compound & symmetry & functional & result \\
\hline
FeRh$_4$Zn$_3$ & Pmmm & r²SCAN & average Bader volume of Fe 10.0 Å³; average Bader volume of Rh 16.2 Å³; average Bader volume of Zn 10.5 Å³ \\
Yb2Cu2Al & Immm & r²SCAN & average Bader volume of Yb 17.6 Å³; average Bader volume of Cu 21.7 Å³; average Bader volume of Al 19.8 Å³ \\
Pt$_5$AgP$_2$ & Immm & r²SCAN & average Bader volume of Pt 17.3 Å³; average Bader volume of Ag 16.9 Å³; average Bader volume of P 11.7 Å³ \\
CuRu$_2$O$_6$ & C2 & r²SCAN+U & average Bader volume of Cu 8.0 Å³; average Bader volume of Ru 9.9 Å³; average Bader volume of O 10.5 Å³ \\
Sr$_6$Au$_2$N$_3$Cl & P-3m1 & r²SCAN & average Bader volume of Sr 18.9 Å³; average Bader volume of Au 37.1 Å³; average Bader volume of N 22.2 Å³; average Bader volume of Cl 31.5 Å³ \\
W$_2$Ga$_2$Al$_7$ & C2/m & r²SCAN & average Bader volume of W 31.4 Å³; average Bader volume of Ga 21.3 Å³; average Bader volume of Al 10.1 Å³ \\
MgInGaF$_6$ & P312 & r²SCAN & average Bader volume of Mg 4.5 Å³; average Bader volume of In 31.0 Å³; average Bader volume of Ga 6.6 Å³; average Bader volume of F 15.8 Å³ \\
Ag$_4$NiF$_6$ & P4/mnc & r²SCAN+U & average Bader volume of Ag 17.6 Å³; average Bader volume of Ni 8.0 Å³; average Bader volume of F 12.3 Å³ \\
Y$_5$ScAg$_6$ & Cmmm & r²SCAN & average Bader volume of Y 17.0 Å³; average Bader volume of Sc 13.1 Å³; average Bader volume of Ag 29.9 Å³ \\
LaY$_2$In$_2$ & P-1 & r²SCAN & average Bader volume of La 27.7 Å³; average Bader volume of Y 23.0 Å³; average Bader volume of In 38.7 Å³ \\
PtAlIrO6 & P-31c & r²SCAN & average Bader volume of Pt 12.5 Å³; average Bader volume of Al 3.1 Å³; average Bader volume of Ir 11.2 Å³; average Bader volume of O 10.4 Å³ \\
SrMnB$_2$O$_5$ & Pbca & r²SCAN+U & average Bader volume of Sr 16.2 Å³; average Bader volume of Mn 10.1 Å³; average Bader volume of B 1.6 Å³; average Bader volume of O 14.7 Å³ \\
Bi4CdSe7 & P-3m1 & r²SCAN+rVV10 & average Bader volume of Bi 24.1 Å³; average Bader volume of Cd 18.1 Å³; average Bader volume of Se 31.6 Å³ \\
ZrAgZn$_{11}$ & C2/m & r²SCAN & average Bader volume of Zr 16.8 Å³; average Bader volume of Ag 17.6 Å³; average Bader volume of Zn 14.5 Å³ \\
potassium Kurrol's salt (KPO3) & P21/c & r²SCAN & average Bader volume of K 20.2 Å³; average Bader volume of P 3.0 Å³; average Bader volume of O 17.9 Å³ \\
Y$_8$CAs$_3$Te$_3$ & R-3m & r²SCAN+rVV10 & average Bader volume of Y 18.3 Å³; average Bader volume of C 22.7 Å³; average Bader volume of As 36.6 Å³; average Bader volume of Te 43.0 Å³ \\
C$_7$H$_5$N$_4$Tl & C2/c & r²SCAN+rVV10 & average Bader volume of Tl 29.2 Å³; average Bader volume of C 10.5 Å³; average Bader volume of N 13.0 Å³; average Bader volume of H 6.9 Å³ \\
C12H5Cl2N5O7 & P-1 & r²SCAN+rVV10 & average Bader volume of C 9.4 Å³; average Bader volume of H 5.1 Å³; average Bader volume of O 15.5 Å³; average Bader volume of N 8.0 Å³; average Bader volume of Cl 27.9 Å³ \\
Mg$_4$CuGa$_5$ & I4 & r²SCAN & average Bader volume of Mg 7.6 Å³; average Bader volume of Cu 20.6 Å³; average Bader volume of Ga 28.1 Å³ \\
Cu$_3$Se$_2$S & Cc & r²SCAN & average Bader volume of Cu 13.6 Å³; average Bader volume of Se 25.8 Å³; average Bader volume of S 22.5 Å³ \\
Mg2Pd8As & P4/mmm & r²SCAN & average Bader volume of Mg 5.4 Å³; average Bader volume of Pd 18.3 Å³; average Bader volume of As 13.9 Å³ \\
Ba2SiTe2S2 & P21/m & r²SCAN+rVV10 & average Bader volume of Ba 27.3 Å³; average Bader volume of Si 10.0 Å³; average Bader volume of Te 46.7 Å³; average Bader volume of S 30.9 Å³ \\
AgCuVO4 & I-4 & r²SCAN+U & average Bader volume of Ag 19.1 Å³; average Bader volume of Cu 10.9 Å³; average Bader volume of V 7.2 Å³; average Bader volume of O 14.7 Å³ \\
Y$_2$Pd$_3$Ge$_4$ & Cmce & r²SCAN & average Bader volume of Y 15.5 Å³; average Bader volume of Pd 18.9 Å³; average Bader volume of Ge 18.6 Å³ \\
tricopper silicide (Cu$_3$Si) & Pmmn & r²SCAN & average Bader volume of Cu 11.1 Å³; average Bader volume of Si 13.3 Å³ \\
NiCO3 & R-3c & r²SCAN+U & average Bader volume of Ni 8.8 Å³; average Bader volume of C 2.8 Å³; average Bader volume of O 11.2 Å³ \\
LaRh$_2$GaAs & P4/nmm & r²SCAN & average Bader volume of La 20.6 Å³; average Bader volume of Rh 19.5 Å³; average Bader volume of Ga 15.1 Å³; average Bader volume of As 17.9 Å³ \\
Pb$_3$Te$_2$At$_2$ & C2/m & r²SCAN+rVV10 & average Bader volume of Pb 28.2 Å³; average Bader volume of Te 43.8 Å³; average Bader volume of At 51.7 Å³ \\
NiCrAsO6 & P42nm & r²SCAN+U & average Bader volume of Ni 7.6 Å³; average Bader volume of Cr 6.6 Å³; average Bader volume of As 5.9 Å³; average Bader volume of O 10.6 Å³ \\
KCrP$_4$O$_{12}$ & C2/m & r²SCAN+U & average Bader volume of K 20.5 Å³; average Bader volume of Cr 7.6 Å³; average Bader volume of P 2.9 Å³; average Bader volume of O 16.4 Å³ \\
AlBr$_2$Cl & Amm2 & r²SCAN+rVV10 & average Bader volume of Al 4.6 Å³; average Bader volume of Br 35.6 Å³; average Bader volume of Cl 31.1 Å³ \\
V4SiC3 & P63/mmc & r²SCAN & average Bader volume of V 8.1 Å³; average Bader volume of Si 17.2 Å³; average Bader volume of C 10.4 Å³ \\